Calculated properties

r²SCAN run on MgPd4Al3 (space group P4/mmm) finished: unit cell volume = 116.2 Å³, number of formula units Z = 1
PET-OMAD-S (machine-learned potential) run on Ge3Si (space group P-4m2) finished: volume of the unit cell = 87.85 Å³, number of formula units Z = 1
r²SCAN run on NaBiSn2Te4 (space group C2/m) finished: conventional cell volume = 527.4 Å³, number of formula units Z = 2
r²SCAN run on Al3PSe3 (space group Pc) finished: volume of the conventional unit cell = 330.1 Å³, number of formula units Z = 2, volume per atom = 23.58 Å³
GGA-PBEsol run on MgSiSb2 (space group Pna21) finished: unit cell volume = 481.4 Å³, number of formula units Z = 4, volume per atom = 30.09 Å³
DFT-LDA run on InGa2AlSb2As2 (space group Amm2) finished: cell volume (16 atoms) = 427.6 Å³
GGA-PBEsol run on cubic perovskite barium metatitanate finished: volume of the unit cell (5 atoms) = 62.70 Å³, volume per atom = 12.54 Å³
MS2 run on Bi2Hg3S2Cl8 (space group C2/m) finished: conventional cell volume (30 atoms) = 815.7 Å³, volume per atom = 27.19 Å³